First-principles data

compound; symmetry; system; method; result
P63/mmc Mg(0001) on Fm-3m YP(100); -; -; r²SCAN+rVV10; "interfacial work of separation 0.949 J m⁻²; shortest distance across the interface 2.56 Å; contact potential difference Φ(Mg) − Φ(YP) -0.140 eV"
NbAmCrSrO6; F-43m; -; r²SCAN+U; calculated Eg (insulating spin channel) 3.02 eV
Sc2I2Br; C2/m; -; r²SCAN+rVV10; "convex hull distance ΔE_hull 1 meV per atom; E_coh per atom 3.89 eV atom⁻¹; crystal density 4.36 g/cc; formation energy E_f calculated with spin–orbit coupling (SOC) -1.314 eV atom⁻¹"
F-43m InAs(100) on top of Amm2 BaTiO3(100); -; -; r²SCAN+rVV10 with HSE06 band edges; ΔEv (InAs relative to BaTiO3) 3.09 eV
NbPd4Ge; C2/c; -; DFT (r2SCAN); D(EF) 0.55 per eV per atom
InIr2Mg; Fm-3m; -; DFT (r2SCAN); "C11 269 GPa; C12 143 GPa; C44 117 GPa"
calcite-type aluminum orthoborate; -; temperature: 300; Boltzmann equation in PBEsol; "directionally averaged lattice thermal conductivity κl at 300 K from the phonon BTE with PBEsol force constants 41.03 W/m·K; phonon thermal conductivity κph in the direction where it is lowest, from the Boltzmann equation with the PBEsol functional at 300 K 39.26 W/m·K; ratio of κph in the most conductive direction to that in the least conductive (300 K, Boltzmann equation, PBEsol) 1.07; average fractional linewidth Γ/ω at T = 300 K from the phonon BTE with PBEsol force constants 0.57 %; coherence fraction κC/κL at 300 K (PBEsol, BTE) 1.06 %"
Hf2Nb3AlN6; Amm2; -; DFT (PBEsol); mean atomic volume 10.5 Å³/atom